Computed values

UNa2F6 (Immm) was studied in r2SCAN+U, where its phonon free energy F$_{ph}$(50 K) equals 42 meV/atom, its phonon free energy F$_{ph}$(100 K) equals 40 meV/atom, its phonon free energy F$_{ph}$(200 K) equals 25 meV/atom, its phonon free energy F$_{ph}$(298 K) equals 1 meV/atom, its phonon free energy F$_{ph}$(600 K) equals -114 meV/atom and its phonon free energy F$_{ph}$(1000 K) equals -324 meV/atom.

Within r2SCAN+rVV10, tetragonal Cu$_{3}$SbTe$_{4}$ (I$\bar{4}$2m, No. 121) is found to have an average Bader volume per Cu atom of 16.7 Å^3, an average Bader volume per Sb atom of 29.6 Å^3 and an average Bader volume per Te atom of 34.9 Å^3.

Within r2SCAN+rVV10, cubic CoSi$_{2}$(111) on top of tetragonal InBi(001), lattice match 2 is found to have an ideal work of separation (W$_{sep}$) of 1.36 J m-2, a shortest interatomic distance across the interface of 2.54 Å and a work function difference (CoSi$_{2}$ minus InBi) of 0.732 eV.

trigonal potassium lithium manganese hydride (K$_{2}$LiMnH$_{6}$) (P$\bar{3}$m1, No. 164) was studied in DFT-r2SCAN, where its local magnetic moment on Mn equals 1.56 μB.

Within r2SCAN+rVV10, rhombohedral Mg$_{2}$TiO$_{3}$(SeO$_{3}$) (R$\bar{3}$, No. 148) (without spin polarization) is found to have a ρ of 3.89 g/cm3 and a cohesive energy (E$_{coh}$) of 5.37 eV atom⁻¹.

Within DFT-r2SCAN, orthorhombic copper germanide (Cu$_{5}$Ge) (Cmmm, No. 65) is found to have an elastic stiffness constant C$_{44}$ of 83.1 GPa, an elastic stiffness constant C$_{55}$ of 65.0 GPa and an elastic stiffness constant C$_{66}$ of 77.0 GPa.

Within r2SCAN, harmonic, Pd8GeTe2 (R3c) is found to have a max. phonon freq. (r2SCAN) of 219 cm^-1, a r2SCAN minimum phonon frequency ω$_{min}$ over cell-doubling modes (< 0 if imaginary) of 20 cm^-1, a first phonon band gap edge ratio from r2SCAN (upper/lower, 1 when there is no gap) of 1.04, a r2SCAN rms vibrational amplitude of Te per Cartesian direction at 0 K of 0.0372 Å, a tellurium phonon band centre ω$_{av}$ (r2SCAN) of 120 cm^-1 and a tellurium mean force constant ⟨F⟩ calculated with r2SCAN of 126 N/m.

The point defect V$_{S}$ in tetragonal Ag$_{2}$AlBS$_{4}$ (I$\bar{4}$, No. 82) was studied in r2SCAN with HSE06 band edges (remark: further charges may be stable), where its (2+/0) transition level above the valence band equals 0.86 eV, its (2+/0) transition level below the conduction band equals 2.37 eV, its acceptor ionization energy (0/-) equals 2.48 eV and its (0/-) acceptor level below the conduction band equals 0.75 eV.

Within r2SCAN+rVV10, monoclinic C$_{14}$H$_{10}$IN (Cc, No. 9) is found to have a splitting of the top two valence bands of 0.00 eV.

Within DFT-HSE06, the point defect V$_{P}$ in tetragonal mercury phosphide (HgP$_{2}$) (P4$_{3}$2$_{1}$2, No. 96) (Wyckoff position 8b at (0.02, 0.02, 0.63)) (remark: further charges may be stable) is found to have a (+/0) donor level above the valence band of 0.46 eV, a donor ionization energy (+/0) of 1.35 eV, an acceptor ionization energy (0/-) of 0.74 eV and a (0/-) acceptor level below the conduction band of 1.07 eV.

The (11$\bar{2}$0) face of rhombohedral Ta-Nb-Mo compound Ta$_{2}$Nb$_{3}$Mo$_{2}$ (R$\bar{3}$m, No. 166) was studied in DFT-r2SCAN, where its surface energy per unit area equals 2.6 J m-2.

The point defect Zr$_{Lu}$ in cubic Lu-Ni-Ga compound Lu$_{4}$NiGa$_{12}$ (Im$\bar{3}$m, No. 229) (1 out of 8) was studied in DFT-PBEsol, where its density of electronic states g(E) within roughly 0.4 eV on either side of the Fermi level equals 0.283 states/eV per atom.

Within r2SCAN with spin–orbit coupling, tetragonal Mg(BC$_{4}$N$_{4}$)$_{2}$·2H$_{2}$O (I$\bar{4}$2d, No. 122) is found to have a spin splitting ΔE$_{VB}$ of 0.00 meV and a conduction band spin-splitting energy of 0.00 meV.

Holes in the valence band of cubic magnesium zinc telluride (Mg$_{3}$ZnTe$_{4}$) (P$\bar{4}$3m, No. 215) was studied in HSE06 with spin–orbit coupling, where its maximum PF/τ at 300 K equals 7.4 ×10¹⁰ W/(m K² s), its maximum PF/τ at 600 K equals 22 ×10¹⁰ W/(m K² s) and its maximum PF/τ at 900 K equals 40 ×10¹⁰ W/(m K² s).

Within r2SCAN+rVV10, monoclinic lithium lead yttrium telluride (LiPb$_{2}$YTe$_{4}$) (P2/m, No. 10) is found to have a nearest-neighbour bond length d(Li–Te) of 3.05 Å, a nearest-neighbour bond length d(Y–Te) of 3.06 Å and a nearest-neighbour bond length d(Pb–Te) of 3.22 Å.

Within SevenNet-0 (machine-learned potential), MgTi3Cu4 (R-3m) is found to have a lowest optical phonon frequency at Γ (imaginary shown as negative) of 69.47 cm^-1.